DFT results

Task: estimate the r²SCAN result for CaAl2Si2O8 (space group P21) (remark: signs depend on the cell's orientation).
Answer: electronic term of the EO tensor element r32 -0.07 pm/V, electronic term of the EO tensor element r61 0.07 pm/V, electronic term of the EO tensor element r22 0.04 pm/V, electronic term of the EO tensor element r43 -0.07 pm/V, electronic term of the EO tensor element r52 -0.01 pm/V and electronic term of the EO tensor element r63 -0.01 pm/V

Q: What does r2SCAN and r2SCAN+rVV10 give for Ba₃As₂P (space group #189) (remark: signs depend on the cell's orientation)?
A: The electronic term of the EO tensor element r11 is 0.28 pm/V.

Task: estimate the r²SCAN result for BaMo₂O₅(SeO₃)₂ (space group #36) (remark: signs depend on the cell's orientation).
Answer: electronic term of the EO tensor element r33 3.29 pm/V, electronic term of the EO tensor element r51 0.17 pm/V, electronic term of the EO tensor element r23 -0.28 pm/V, electronic term of the EO tensor element r42 -0.27 pm/V and electronic term of the EO tensor element r13 0.15 pm/V

Task: estimate the r2SCAN and r2SCAN+rVV10 result for Ga₂Te₃ (gallium sesquitelluride) (space group #44) (remark: signs depend on the cell's orientation).
Answer: electronic term of the EO tensor element r13 9.91 pm/V, electronic term of the EO tensor element r51 10.1 pm/V, electronic term of the EO tensor element r33 4.21 pm/V, electronic term of the EO tensor element r42 -4.04 pm/V and electronic term of the EO tensor element r23 -4.03 pm/V

Task: estimate the r²SCAN result for zinc-blende beryllium polonide (remark: signs depend on the cell's orientation).
Answer: electronic term of the EO tensor element r41 -0.24 pm/V

Task: estimate the r2SCAN and r2SCAN+rVV10 result for ordered Mg₀.₂₅Cd₀.₅Zn₀.₂₅Te (space group #82) (remark: signs depend on the cell's orientation).
Answer: electronic term of the EO tensor element r63 3.57 pm/V, electronic term of the EO tensor element r41 3.61 pm/V, electronic term of the EO tensor element r51 0.11 pm/V and electronic term of the EO tensor element r13 0.11 pm/V